Simulation summary

Ga2Ir2Si (Pbcn) by r2SCAN, harmonic, at constant volume → harmonic heat capacity at 298 K by r2SCAN 115.0 J/(mol K)
Au2Gd5Te (I4/mcm) by r2SCAN, harmonic, at constant volume → harmonic heat capacity at 298 K by r2SCAN 196.8 J/(mol K)
CaPd4Al (P4/mmm) by r2SCAN, harmonic, at constant volume → harmonic heat capacity at 298 K by r2SCAN 141.0 J/(mol K)
CuGeLi (P-6m2) by r2SCAN, harmonic, at constant volume → harmonic heat capacity at 298 K by r2SCAN 68.1 J/(mol K)
Al3PdTh (I4mm), element: Al by r2SCAN, harmonic, at constant volume → harmonic heat capacity at 298 K by r2SCAN 113.5 J/(mol K)
O3PaTl (Pm-3m) by r2SCAN, harmonic, at constant volume → harmonic heat capacity at 298 K by r2SCAN 110.5 J/(mol K)
AgTa2Te4 (Pm) by r2SCAN+rVV10, harmonic, at constant volume → harmonic heat capacity at 298 K by r2SCAN 168.7 J/(mol K)
Ti2ZnGe3 (Amm2) by r2SCAN, harmonic, at constant volume → harmonic heat capacity at 298 K by r2SCAN 139.8 J/(mol K)
GeSr2 (Fm-3m), element: Ge by r2SCAN, harmonic, at constant volume → harmonic heat capacity at 298 K by r2SCAN 73.2 J/(mol K)
B1 SeSr by r2SCAN+rVV10, harmonic, at constant volume → harmonic heat capacity at 298 K by r2SCAN 48.4 J/(mol K)
Ag5B2Zr2 (P-3m1), element: Ag by r2SCAN, harmonic, at constant volume → harmonic heat capacity at 298 K by r2SCAN 192.6 J/(mol K)
BiSb2Sc3 (Immm) by r2SCAN, harmonic, at constant volume → harmonic heat capacity at 298 K by r2SCAN 142.8 J/(mol K)
full-Heusler Ru2SiV by r2SCAN, harmonic, at constant volume → harmonic heat capacity at 298 K by r2SCAN 89.2 J/(mol K)
NNd (P63mc) by r2SCAN, harmonic, at constant volume → harmonic heat capacity at 298 K by r2SCAN 42.4 J/(mol K); vs observed: NNd (Fm-3m): heat capacity = 11.53 cal/(mol K) (293 K)
BaN2Zr (P4/nmm) by r2SCAN, harmonic, at constant volume → harmonic heat capacity at 298 K by r2SCAN 82.0 J/(mol K)
AlCoFe (P3m1) by r2SCAN, harmonic, at constant volume → harmonic heat capacity at 298 K by r2SCAN 66.3 J/(mol K)
Ni2Ge (P21/m) by r2SCAN, harmonic, at constant volume → harmonic heat capacity at 298 K by r2SCAN 69.3 J/(mol K)
Cu3BSe4 (I-42m) by r2SCAN, harmonic, at constant volume → harmonic heat capacity at 298 K by r2SCAN 180.0 J/(mol K)
2H-AlN by r2SCAN, harmonic, at constant volume → harmonic heat capacity at 298 K by r2SCAN 29.6 J/(mol K); vs observed: heat capacity = 30.2 J/(mol K) (300 K, tabulated as constant-volume specific heat)
YInS3 (Pnma), element: In by r2SCAN, harmonic, at constant volume → harmonic heat capacity at 298 K by r2SCAN 115.5 J/(mol K)
InVO4 (I41/a) by r2SCAN, harmonic, at constant volume → harmonic heat capacity at 298 K by r2SCAN 111.0 J/(mol K)
Y3W2SbO12 (P2) by r2SCAN, harmonic, at constant volume → harmonic heat capacity at 298 K by r2SCAN 346 J/(mol K)
RhTeTm (F-43m), element: Te by r2SCAN+rVV10, harmonic, at constant volume → harmonic heat capacity at 298 K by r2SCAN 72.3 J/(mol K)
N5Sc4Ti (C2/m) by r2SCAN, harmonic, at constant volume → harmonic heat capacity at 298 K by r2SCAN 185 J/(mol K)
As2PdTe2 (R-3m) by r2SCAN+rVV10, harmonic, at constant volume → harmonic heat capacity at 298 K by r2SCAN 120.5 J/(mol K)
GaGeO3 (P-31m) by r2SCAN, harmonic, at constant volume → harmonic heat capacity at 298 K by r2SCAN 91.0 J/(mol K)
Ba2HfTiO6 (Fm-3m) by r2SCAN+rVV10, harmonic, at constant volume → harmonic heat capacity at 298 K by r2SCAN 204 J/(mol K)
rock-salt CdS (Fm-3m) by r2SCAN+rVV10, harmonic, at constant volume → harmonic heat capacity at 298 K by r2SCAN 47.4 J/(mol K); vs observed: CdS (wurtzite, P63mc): heat capacity = 47.4 J/(mol K) (298 K)
MoSi2-type Ti2Zn by r2SCAN, harmonic, at constant volume → harmonic heat capacity at 298 K by r2SCAN 69.3 J/(mol K)
BaNb2O6 (R3m) by r2SCAN, harmonic, at constant volume → harmonic heat capacity at 298 K by r2SCAN 176.4 J/(mol K)
Ag2GaInSe4 (I-4) by r2SCAN+rVV10, harmonic, at constant volume → harmonic heat capacity at 298 K by r2SCAN 191.2 J/(mol K)
B2 AgMg by r2SCAN, harmonic, at constant volume → harmonic heat capacity at 298 K by r2SCAN 47.2 J/(mol K); vs observed: heat capacity = 48.8 J/(mol K) (290 to 373 K)